{"formula": "Yb4Si2O7S3", "sg": "I41/amd", "xc": "r²SCAN", "NN Si–O separation [Å]": 1.62, "NN Yb–O separation [Å]": 2.26, "NN Yb–S separation [Å]": 2.76}